First-principles data

Formula & Space group & System & Functional & Remark & Result \\
\hline
Pt2Pd2Y7 & Imm2, #44 & - & r²SCAN & - & magnetic moment 0.00 Bohr magnetons per atom \\
SnZn2Ca & Fm-3m, #225 & - & BEEF-vdW & - & lowest Γ-point phonon frequency excluding acoustic modes (imaginary reported as negative) 91.69 cm^-1 \\
C8H18N2Te4 & C2/m, #12 & at a pressure of 0.5 GPa & TASK & - & m_e* 1.59 m_e \\
CuCo2MnN & P4/mmm, #123 & - & PET-OMat-S (machine-learned potential) & - & cell volume per atom 10.3 Å3/atom \\
GaZnGeN3 & Cc, #9 & temperature: 300 & r²SCAN & - & lattice thermal conductivity along [001] at 300 K obtained by solving the BTE with r2SCAN force constants 74.88 W m⁻¹ K⁻¹ \\
V3N & P-6m2, #187 & - & PBEsol+DMFT & - & largest local d moment surviving at long times in the paramagnet 0.381 Bohr magnetons; maximum instantaneous local moment of a d shell 1.977 Bohr magnetons; quasiparticle mass enhancement 1/Z 1.368 \\
Al2GaPSb2 & Imm2, #44 & - & PBEsol & - & lowest Γ-point phonon frequency excluding acoustic modes (imaginary reported as negative) 59.90 cm^-1 \\
W2Li2O7 & P-1, #2 & p-type carriers & r2SCAN with spin–orbit coupling & The holes are so heavy that they may hop rather than move in bands, which the calculation assumes & S (600 K, doping 1e+18 cm⁻³) 807 uV/K; S (600 K, doping 1e+19 cm⁻³) 608 uV/K; S (600 K, doping 1e+20 cm⁻³) 410 uV/K; S (600 K, doping 1e+21 cm⁻³) 212 uV/K \\
wurtzite CdTe & P63mc & - & optB88-vdW & - & lowest Γ-point phonon frequency excluding acoustic modes (imaginary reported as negative) 26.74 cm^-1 \\
Ca8AsP3I4 & R-3m, #166 & O incorporated on the I sublattice, Wyckoff position 9d at (0.5, 0, 0.5), chemical potential limit that minimizes the defect formation energy & r2SCAN+rVV10 with HSE06 band edges & further charges may be stable & defect formation energy at the valence band maximum (q = 0) 2.98 eV; defect formation energy at the valence band maximum (q = -1) 3.59 eV \\
Rb3GaO3 & C2/m & - & r²SCAN & - & principal EFG component V_zz at the Ga site 8.88 ×10²¹ V/m²; quadrupole asymmetry parameter for gallium 0.28; absolute value of the nuclear quadrupole coupling constant of gallium 36.7 MHz; maximum gallium nuclear quadrupole resonance (NQR) frequency 18.6 MHz \\
amorphous Si79Y8Sr7Al6 oxide & - & - & HSE06 & a learned potential made the glass & computed E_g including tail states 5.613 eV \\
Sr2CuB2O6 & P21/c, #14 & absolute temperature 600 K & r²SCAN & - & median mean free path (MFP) of heat-conducting phonons 12 nm; median velocity of the phonons responsible for heat conduction 2.6 km s⁻¹; median relaxation time τ of the heat carriers 4.0 ps \\
Ag3AuNi2 & P4/mmm, #123 & - & rSCAN & - & density of electronic states g(E) within roughly 0.2 eV on either side of the Fermi level 0.829 states/eV per atom; near-E_F spin polarization -59.03 %; largest atomic spin magnetic moment 0.355 Bohr magnetons \\
IrRh3Ca2 & P63/mmc, #194 & - & r²SCAN & - & ε″ (interband, 0.5 eV) 46; ε″ (interband, 0.75 eV) 55; ε″ (interband, 1 eV) 47; ε″ (interband, 1.25 eV) 38; ε″ (interband, 1.5 eV) 29; ε″ (interband, 2 eV) 20 \\
Mg3Y4Al & P4/mmm & - & HSE06 & - & lowest Γ-point phonon frequency excluding acoustic modes (imaginary reported as negative) 72.97 cm^-1 \\